AuC4N4Tl [#12], gap: own, wavelength: 589, thickness: 500
functional: r²SCAN
birefringence Δn at 589 nm: 0.351
ν_d: 22.9

ZnMoO4 (zinc molybdenum oxide) [#13]
functional: an independent-particle absorption spectrum (r2SCAN, shifted to HSE06's gap)
birefringence Δn at 589 nm: 0.229
index of refraction at 589 nm: 2.48
computed blueshift of the optical absorption onset from the electronic band gap: 0.08 eV